First-principles data

| compound | symmetry | theory | E_hull [meV/atom] | crystal binding energy relative to isolated atoms [eV per atom] | D_calc [g cm⁻³] | formation energy with SOC [eV per atom] |
|---|---|---|---|---|---|---|
| TeSO4 | Ima2, orthorhombic | DFT-r2SCAN | 92 | 3.82 | 4.11 | -1.042 |